Simulation summary

Formula  Symmetry  Method  Result  experimental value
Cs$_{2}$NaLaP$_{2}$  P4$_{2}$/nmc  r²SCAN  density ρ 3.90 g/cm^3; E$_{hull}$ (compound itself excluded from the hull) -23 meV/atom; atomization energy per atom 3.06 eV per atom  -
BaThPt$_{2}$  Pmmn  r²SCAN  density ρ 11.49 g/cm^3; E$_{hull}$ (compound itself excluded from the hull) -3 meV/atom; atomization energy per atom 5.94 eV per atom; Fermi-level density of states 0.67 per eV per atom  -
cesium manganese bromide (CsMnBr$_{3}$)  P6$_{3}$/mmc  r²SCAN+U+rVV10  density ρ 4.42 g/cm^3; E$_{hull}$ (compound itself excluded from the hull) -33 meV/atom  density 4.33 g/cm³ (CsNiCl3 type, X-ray density)
LuCoC  P4$_{2}$/mmc  r²SCAN+rVV10  density ρ 9.64 g/cm^3; E$_{hull}$ (compound itself excluded from the hull) -21 meV/atom; Fermi-level density of states 0.38 per eV per atom  -